PBEsol + spin-orbit coupling run on CrSi2-type HfSn₂ finished: ħω_p,a = 4.6 eV, c-axis plasma frequency = 4.2 eV
DFT-r2SCAN run on Ti₄CO (I4₁md) finished: plasma energy ħω_p = 2.7 eV, rms Fermi velocity = 0.31 ×10⁶ m/s, spin-summed density of states at the Fermi energy = 0.38 per eV per atom, electron–phonon mass-enhancement parameter λ = 0.26, transport e-ph coupling strength (λ_tr) = 0.29, median phonon energy weighted by α_tr²F(ω)/ω = 31 meV
DFT-r2SCAN run on La₂GaP (Cmcm) finished: ħω_p,a = 2.6 eV, plasma energy ħω_p in the b direction = 0.56 eV, c-axis plasma frequency = 2.9 eV
DFT-r2SCAN run on TiMo2AlC2 (P63/mmc) finished: plasma energy ħω_p = 3.3 eV, rms Fermi velocity = 0.32 ×10⁶ m/s, spin-summed density of states at the Fermi energy = 0.50 per eV per atom, electron–phonon mass-enhancement parameter λ = 0.57, transport e-ph coupling strength (λ_tr) = 0.60, median phonon energy weighted by α_tr²F(ω)/ω = 24 meV
DFT-r2SCAN run on La₈As₃SeS₄ (R3̄m) finished: plasma energy ħω_p = 3.8 eV, rms Fermi velocity = 0.59 ×10⁶ m/s, logarithmic average phonon frequency ω_log = 15 meV, Allen–Dynes root-mean-square phonon frequency ω_2 = 18 meV, λ⟨(ħω)²⟩ = 93 meV², phonon energy ħω where cumulative λ(ω) reaches λ/2 = 14 meV
DFT-r2SCAN run on CsGa7 (R-3m) finished: plasma energy ħω_p = 2.6 eV, rms Fermi velocity = 0.53 ×10⁶ m/s, logarithmic average phonon frequency ω_log = 9.7 meV, Allen–Dynes root-mean-square phonon frequency ω_2 = 14 meV, λ⟨(ħω)²⟩ = 120 meV², phonon energy ħω where cumulative λ(ω) reaches λ/2 = 8.8 meV
DFT-r2SCAN run on PdTi₂S₄ (C2/m) finished: plasma energy ħω_p = 2.0 eV, rms Fermi velocity = 0.35 ×10⁶ m/s, spin-summed density of states at the Fermi energy = 0.22 per eV per atom, electron–phonon mass-enhancement parameter λ = 0.32, transport e-ph coupling strength (λ_tr) = 0.33, median phonon energy weighted by α_tr²F(ω)/ω = 16 meV
DFT-r2SCAN run on Sr₃Ir₄Sn₄ (I4̄3m) finished: plasma energy ħω_p = 2.1 eV, rms Fermi velocity = 0.21 ×10⁶ m/s, logarithmic average phonon frequency ω_log = 12 meV, Allen–Dynes root-mean-square phonon frequency ω_2 = 14 meV, λ⟨(ħω)²⟩ = 120 meV², phonon energy ħω where cumulative λ(ω) reaches λ/2 = 12 meV
DFT-PBEsol run on MgCrPd₆ (P4/mmm) finished: plasma energy of the carriers of each spin = 2.4 eV, Fermi-level DOS for each spin direction = 0.44 per eV per atom, electron-phonon coupling strength for carriers of either spin = 0.23, transport e-ph coupling strength for each spin direction = 0.26
PBEsol + spin-orbit coupling run on Ba2Ga7Sn (P-4m2) finished: ħω_p,a = 5.9 eV, c-axis plasma frequency = 2.6 eV
DFT-r2SCAN run on Ni₉Ge₂S₂ (I4̄m2) finished: plasma energy ħω_p = 2.7 eV, rms Fermi velocity = 0.25 ×10⁶ m/s, spin-summed density of states at the Fermi energy = 0.57 per eV per atom, electron–phonon mass-enhancement parameter λ = 0.33, transport e-ph coupling strength (λ_tr) = 0.39, median phonon energy weighted by α_tr²F(ω)/ω = 16 meV
DFT-r2SCAN run on TiAs₂ (Pnnm) finished: plasma energy ħω_p = 1.7 eV, rms Fermi velocity = 0.35 ×10⁶ m/s, logarithmic average phonon frequency ω_log = 20 meV, Allen–Dynes root-mean-square phonon frequency ω_2 = 24 meV, λ⟨(ħω)²⟩ = 110 meV², phonon energy ħω where cumulative λ(ω) reaches λ/2 = 20 meV
PBEsol + spin-orbit coupling run on beta-Sn (I4₁/amd) finished: plasma energy ħω_p = 9.0 eV, rms Fermi velocity = 1.34 ×10⁶ m/s, spin-summed density of states at the Fermi energy = 0.47 per eV per atom, electron–phonon mass-enhancement parameter λ = 0.77, transport e-ph coupling strength (λ_tr) = 0.71, median phonon energy weighted by α_tr²F(ω)/ω = 9.7 meV [expt.: electron–phonon coupling constant = 0.72 (tunnelling)]
DFT-r2SCAN run on Y₂NiCu₃Ga₄ (P4̄m2) finished: plasma energy ħω_p = 5.2 eV, rms Fermi velocity = 0.59 ×10⁶ m/s, spin-summed density of states at the Fermi energy = 0.49 per eV per atom, electron–phonon mass-enhancement parameter λ = 0.48, transport e-ph coupling strength (λ_tr) = 0.50, median phonon energy weighted by α_tr²F(ω)/ω = 13 meV
DFT-r2SCAN run on YbAg₂Si₂ (I4/mmm) finished: ħω_p,a = 4.3 eV, c-axis plasma frequency = 5.0 eV
PBEsol + spin-orbit coupling run on hexagonal close-packed Re finished: plasma energy ħω_p = 6.4 eV, rms Fermi velocity = 0.59 ×10⁶ m/s, logarithmic average phonon frequency ω_log = 17 meV, Allen–Dynes root-mean-square phonon frequency ω_2 = 18 meV, λ⟨(ħω)²⟩ = 160 meV², phonon energy ħω where cumulative λ(ω) reaches λ/2 = 16 meV
DFT-r2SCAN run on Ti₂P (P6̄2m) finished: plasma energy ħω_p = 2.3 eV, rms Fermi velocity = 0.20 ×10⁶ m/s, spin-summed density of states at the Fermi energy = 0.70 per eV per atom, electron–phonon mass-enhancement parameter λ = 0.67, transport e-ph coupling strength (λ_tr) = 0.64, median phonon energy weighted by α_tr²F(ω)/ω = 24 meV
DFT-r2SCAN run on La7Pd3 (P63mc) finished: plasma energy ħω_p = 1.9 eV, rms Fermi velocity = 0.21 ×10⁶ m/s, spin-summed density of states at the Fermi energy = 0.93 per eV per atom, electron–phonon mass-enhancement parameter λ = 0.82, transport e-ph coupling strength (λ_tr) = 0.81, median phonon energy weighted by α_tr²F(ω)/ω = 7.0 meV
DFT-r2SCAN run on SrMg₂Pd (Cmcm) finished: plasma energy ħω_p = 4.5 eV, rms Fermi velocity = 0.58 ×10⁶ m/s, spin-summed density of states at the Fermi energy = 0.59 per eV per atom, electron–phonon mass-enhancement parameter λ = 0.32, transport e-ph coupling strength (λ_tr) = 0.30, median phonon energy weighted by α_tr²F(ω)/ω = 12 meV
DFT-r2SCAN run on HoRhGe₂ (Immm) finished: ħω_p,a = 4.9 eV, plasma energy ħω_p in the b direction = 2.0 eV, c-axis plasma frequency = 2.2 eV
DFT-r2SCAN run on MoCo2B4 (Immm) finished: plasma energy ħω_p = 4.0 eV, rms Fermi velocity = 0.44 ×10⁶ m/s, spin-summed density of states at the Fermi energy = 0.25 per eV per atom, electron–phonon mass-enhancement parameter λ = 0.18, transport e-ph coupling strength (λ_tr) = 0.19, median phonon energy weighted by α_tr²F(ω)/ω = 29 meV
DFT-r2SCAN run on Nb₂CP (P6₃/mmc) finished: plasma energy ħω_p = 5.1 eV, rms Fermi velocity = 0.64 ×10⁶ m/s, spin-summed density of states at the Fermi energy = 0.33 per eV per atom, electron–phonon mass-enhancement parameter λ = 0.46, transport e-ph coupling strength (λ_tr) = 0.48, median phonon energy weighted by α_tr²F(ω)/ω = 26 meV
PBEsol + spin-orbit coupling run on ZrPd₂Pt₅ (I4/mmm) finished: plasma energy ħω_p = 3.1 eV, rms Fermi velocity = 0.23 ×10⁶ m/s, logarithmic average phonon frequency ω_log = 13 meV, Allen–Dynes root-mean-square phonon frequency ω_2 = 15 meV, λ⟨(ħω)²⟩ = 67 meV², phonon energy ħω where cumulative λ(ω) reaches λ/2 = 14 meV
PBEsol + spin-orbit coupling run on TaW₃ (P4/mmm) finished: ħω_p,a = 6.5 eV, c-axis plasma frequency = 6.8 eV
DFT-PBEsol run on BaMnCuAs₂ (I4̄m2) finished: spin-resolved plasma frequency (majority channel) = 3.0 eV, majority-spin electronic density of states N_↑(E_F) = 0.26 per eV per atom, electron-phonon coupling strength in the majority-spin channel = 0.53, electron–phonon transport coupling constant λ_tr for majority-spin carriers = 0.54, Drude plasma energy ħω_p in the minority-spin channel = 1.1 eV, density of states at the Fermi energy in the minority spin channel = 0.12 per eV per atom
DFT-r2SCAN run on NbAs (P6̄m2) finished: ħω_p,a = 1.7 eV, c-axis plasma frequency = 2.4 eV
DFT-r2SCAN run on YIrSi3 (I4mm) finished: plasma energy ħω_p = 4.2 eV, rms Fermi velocity = 0.69 ×10⁶ m/s, spin-summed density of states at the Fermi energy = 0.24 per eV per atom, electron–phonon mass-enhancement parameter λ = 0.41, transport e-ph coupling strength (λ_tr) = 0.40, median phonon energy weighted by α_tr²F(ω)/ω = 16 meV
DFT-r2SCAN run on ErNi₂Ge₂ (I4/mmm) finished: ħω_p,a = 4.5 eV, c-axis plasma frequency = 5.8 eV
DFT-r2SCAN run on SrCoB (P4/nmm) finished: ħω_p,a = 2.1 eV, c-axis plasma frequency = 1.4 eV
DFT-r2SCAN run on V-phase Sc₂AlSi₂ finished: plasma energy ħω_p = 3.3 eV, rms Fermi velocity = 0.49 ×10⁶ m/s, logarithmic average phonon frequency ω_log = 28 meV, Allen–Dynes root-mean-square phonon frequency ω_2 = 32 meV, λ⟨(ħω)²⟩ = 280 meV², phonon energy ħω where cumulative λ(ω) reaches λ/2 = 27 meV
PBEsol + spin-orbit coupling run on CaAu2 (Imma) finished: plasma energy ħω_p = 5.1 eV, rms Fermi velocity = 0.81 ×10⁶ m/s, logarithmic average phonon frequency ω_log = 6.9 meV, Allen–Dynes root-mean-square phonon frequency ω_2 = 11 meV, λ⟨(ħω)²⟩ = 30 meV², phonon energy ħω where cumulative λ(ω) reaches λ/2 = 6.2 meV
DFT-r2SCAN run on Dy₂Al₃Si₂ (C2/m) finished: plasma energy ħω_p = 4.3 eV, rms Fermi velocity = 0.72 ×10⁶ m/s, spin-summed density of states at the Fermi energy = 0.27 per eV per atom, electron–phonon mass-enhancement parameter λ = 0.28, transport e-ph coupling strength (λ_tr) = 0.27, median phonon energy weighted by α_tr²F(ω)/ω = 24 meV